PaPuCl5 in P2_1/m by r2SCAN+rVV10 shifted to the HSE06 gap -> refractive index at long wavelengths 2.93, electronic permittivity 8.60, refractive index at 589 nm 1.91, birefringence at long wavelengths 1.224, birefringence at 589 nm 0.321, onset of direct absorption at 1 per μm 0.68 eV